First-principles data

r²SCAN+rVV10 with HSE06 band edges gives ZrNCl on antimonene (remark: this method failed a lab check: barrier for holes) a valence band offset ΔE_v (positive if lower in ZrNCl) of 2.57 eV.
r²SCAN+rVV10 with HSE06 band edges gives PtSeTe/HfSeS bilayer (remark: unreliable, as it has next to no gap; this method failed a lab check: barrier for holes) a valence band offset ΔE_v (positive if lower in PtSeTe) of -1.200 eV.
r²SCAN+rVV10 with HSE06 band edges gives AlOCl on HfSSe (remark: this method failed a lab check: barrier for holes) a valence band offset ΔE_v (positive if lower in AlOCl) of 2.68 eV.
r²SCAN+rVV10 with HSE06 band edges predicts that MoTeS/MoTe2 bilayer (remark: this method failed a lab check: barrier for holes) has a valence band offset ΔE_v (positive if lower in MoTeS) of 1.008 eV.